DFT results

Calculations on MgSc2Te4 (C2/m, no. 12) (temperature: 300, mass of: Mg, mass: 72.6) with Boltzmann equation in PET-MAD, on a structure that the potential relaxed and DFT didn't, with Mg's mass set to 72.6 yield a wave-like tunneling fraction of κL at room temperature from the Boltzmann transport equation with a machine learning potential and one element's atomic mass altered of 8.87 %, a 4ph share of the total scattering rate of heat-carrying phonons at room temperature (phonon BTE with an ML potential, mass substitution on one element) of 9.2 %, a Λ50 at room temperature (phonon BTE, MLIP, mass of one element changed) of 13.9 nm, an a-axis lattice thermal conductivity at room temperature (BTE, machine-learned potential, atomic mass of one element modified) of 0.98 W/mK, a lattice thermal conductivity along the b axis at room temperature from the Boltzmann transport equation using a machine-learning potential with the atomic mass of one element changed of 2.02 W/mK and a phonon thermal conductivity in the c direction at room temperature from the Boltzmann transport equation using a machine-learned interatomic potential, with one element's mass altered of 1.67 W/mK.